DFT results

1. SnSi4Ge5 (space group Imm2): GGA-PBEsol volume of the unit cell (20 atoms) 450.2 Å³
2. InAl5N6 (space group P3m1): LDA volume of the unit cell 132.0 Å³, number of formula units Z 1, volume per atom 11.00 Å³
3. InPtMg (space group I4mm): GGA-PBEsol volume of the unit cell (Z = 2) 105.9 Å³
4. Bi2Ni2Sr3BaO12 (space group P-4m2): GGA-PBEsol volume of the unit cell 257.8 Å³, number of atoms in the cell 20
5. Al3Cu7Ca2 (space group P2/m): r²SCAN volume of the unit cell (12 atoms) 188.5 Å³
6. CrNiMg6O8 (space group P4/mmm): r²SCAN+U volume of the unit cell 151.0 Å³, number of formula units Z 1
7. Th2N2Se (space group P-3m1): r²SCAN volume of the unit cell 101.7 Å³, number of atoms in the cell 5
8. C6H7NO3 (space group P21/m): r²SCAN+D3(BJ) volume of the unit cell 307.7 Å³, number of atoms in the cell 34